First-principles data

Calculations on V_O-mediated C_O diffusion in rutile O2Sn (neutral charge state, unpaired electrons: 2) with HSE06 (remark: At the lowest form or the saddle a carrier is only weakly bound, and spreads over much of the supercell) yield a migration barrier (along [0 0 1]) of 2.41 eV and a top of the highest hop in which the guest moves of 2.06 eV. With HSE06, we obtain for La diffusion via vacancies in rhombohedral AlLaO3 (3- charge state) (remark: In 80 sites r2SCAN's value is 5.07 eV, so it may not be converged with the cell's size; r2SCAN's value in the smaller cell, where this and the later corrections are taken, differs from the larger cell's by 0.32 eV; not checked against measurements) a migration barrier (one hop, over the shortest distance, 3.79 Å) of 4.53 eV. Calculations on Cs migration by the interstitial mechanism in Cs2UO4 (I4/mmm) (charge: 1, path: the easiest) with HSE06 on a learned potential's paths yield a migration barrier of 0.09 eV. With r2SCAN on a learned potential's paths, we obtain for Sr diffusion via vacancies in O16Sr2Ti7 (R-3) (ion charge: 2, path: the easiest) a migration barrier of 1.28 eV. Calculations on O migration by the vacancy mechanism in Sr2CuO3 (Immm) (charge: -2, path: the easiest) with r2SCAN on a learned potential's paths yield a migration barrier of 1.59 eV. With HSE06, we obtain for interstitial Ge (Ge_i) diffusion in ordered ferroelectric HfO4Zr (4+ charge state) a migration barrier (along [1 0 0]) of 2.40 eV. Calculations on Mg diffusion via vacancies in IrMg2Sn (P6_3/mmc) (path: the easiest) with r2SCAN on a learned potential's paths yield a migration barrier of 0.03 eV. With r2SCAN, we obtain for interstitial Ga (Ga_i) diffusion in bulk 2H-S2W (1+ charge state) (remark: r2SCAN's barrier changed by -0.15 eV from the smaller supercell to the larger, so it may not be converged in the cell's size) a migration barrier (within the (0 0 1) plane) of 1.44 eV.